Simulation summary

crystal & space group & case & theory & result \\
\hline
Y2ScFeGe3 (yttrium scandium iron germanide) & #12 & double counting: fixed, bands: r2scan, kelvin: 600 & r2SCAN+DMFT at 600 K with a fixed double counting & magnetic ions' share of the states at the poorer edge of the gap by DMFT, taken as 0 if there is no gap or a wide band sets it 0.00 %; mean lasting moment of the Fe atoms by DMFT 0.98 μB \\
Mg3Ag4Al & R-3m & Cd substituting for Al, 1 in 4 & r2SCAN+rVV10 & density of states within about 0.4 eV of the Fermi level 0.256 states/eV per atom \\
Sr3Ir4Sn4 intermetallic & #217 & - & r²SCAN & colour CIELAB (L*) 71; colour CIELAB (a*) 2; colour CIELAB (b*) 3; colour CIELAB (C*) 4 \\
Ba4Ga4SnSe12 (barium gallium tin selenide) & #114 & (110) facet, Se termination above Ga, Se and Se, from the bulk band edges & r2SCAN+rVV10 & surface ionization energy 5.72 eV \\
Zr2Si3C5 & #44 & - & r²SCAN & lowest optical phonon at the zone centre (negative if imaginary) 144.8 cm⁻¹ \\
ThS2 (011)/BaSnO3 (110) interface, coincidence cell 2 & - & - & r2SCAN+rVV10 with HSE06 band edges & valence offset (film less substrate) 1.91 eV; conduction offset (film less substrate) 0.969 eV \\
Sc2CoPtC (scandium cobalt platinum carbide) & #123 & - & r²SCAN & interband ε2 (0.5 eV) 27; interband ε2 (0.75 eV) 18; interband ε2 (1 eV) 17; interband ε2 (1.25 eV) 23; interband ε2 (1.5 eV) 27; interband ε2 (2 eV) 16 \\
WPd3Cu2 intermetallic & #123 & - & r²SCAN & volume 13.8 Å³ per atom \\
Ba2Zn2AsPO & #8 & - & r²SCAN & elastic constant (C11) 120 GPa; elastic constant (C12) 23.4 GPa; elastic constant (C13) 35.8 GPa; elastic constant (C22) 136 GPa; elastic constant (C23) 39.2 GPa; elastic constant (C33) 81.4 GPa \\
MgAu5Al & P4/mmm & - & r²SCAN & volume 17.9 Å³ per atom \\
chi-WCo3 & - & uniaxially strained by -3% along [0001], zero transverse strain & EAM (force field) & lowest optical phonon at the zone centre (negative if imaginary) -94.25 cm⁻¹ \\
La5Mg4Ga intermetallic & #123 & - & r²SCAN & states at the Fermi level 0.81 per eV per atom \\